MnGa2S4 (space group I-42m, tetragonal) / DFT-r2SCAN / separation of the two highest valence bands in the VBM spin channel: 0.01 eV